Simulation summary

| Crystal | Space group | System | Method | Result |
|---|---|---|---|---|
| YMnGeO5 | P-1 | at 600 K | r²SCAN+U | intragrain lattice thermal conductivity along a for a grain size of 100 nm 1.8 W/(m K); κL along b in a single 100 nm grain 2.2 W/(m K); lattice thermal conductivity along the c axis within a single 100 nm grain 2.0 W/(m K) |
| GaPd2Sc2 (001) surface | No. 71 | t_film = 11.5 Å | HSE06 | calculated bandgap energy 0.00 eV |